[r2SCAN meta-GGA] BaMgZnSb2 [I-4m2]: total magnetic moment = 0.00 μB per formula unit
[HSEsol] Mg8Ga16Te16Se15S [P1, No. 1]: magnetic moment per formula unit = 0.00 μB